Computed values

Compound  Space group  Method  Result
AlGa2NSb2  P3m1  HSE06 hybrid DFT  conventional cell volume 137.7 Å³; number of atoms in the cell 6; volume per atom 22.95 Å³
K2TeO4  I4/mmm  r2SCAN meta-GGA  conventional cell volume (Z = 2) 207.9 Å³; volume per atom 14.85 Å³
GaZnTi  P-6m2  DFT (PBEsol)  volume of the unit cell (Z = 1) 44.41 Å³
Ca3Zn3BiAs2H3  R3  PBEsol+D3  unit-cell volume (hexagonal axes) 622.9 Å³; number of formula units Z 3
CuAu-ordered InAgS2  -  HSEsol  volume of the conventional unit cell 95.16 Å³; number of atoms in the cell 4
B20 CoSi  P213  DFT (PBE)  unit cell volume (8 atoms) 86.72 Å³
Sb3O6TeCl  Cm  r²SCAN+D3  conventional cell volume 494.6 Å³; number of atoms in the cell 22
HgNa2F6  Fm-3m  r2SCAN meta-GGA  conventional cell volume (Z = 4) 520.6 Å³
AlMnV4  P4/mmm  r²SCAN+rVV10  cell volume 77.65 Å³; number of formula units Z 1; volume per atom 12.94 Å³
Si2Te  Cmcm  optB86b-vdW  unit cell volume 309.4 Å³; number of atoms in the cell 12; volume per atom 25.78 Å³
SnCdCu2S2Se2  Fmm2  r2SCAN meta-GGA  unit cell volume 730.0 Å³; number of atoms in the cell 32; volume per atom 22.81 Å³
HgBaNa2Sb2  P3m1  r2SCAN meta-GGA  volume of the unit cell 179.9 Å³; number of formula units Z 1; volume per atom 29.99 Å³
GaScO2  R3m  r2SCAN meta-GGA  unit cell volume (hexagonal axes, Z = 3) 177.8 Å³
MnZn2O3  P-3m1  DFT (PBEsol)  unit cell volume (Z = 1) 60.30 Å³
WNb  Pm-3m  PET-OMat-S (machine-learned potential)  unit cell volume (Z = 1) 34.24 Å³
rock-salt YAs  Fm-3m  r2SCAN meta-GGA  unit cell volume (8 atoms) 197.5 Å³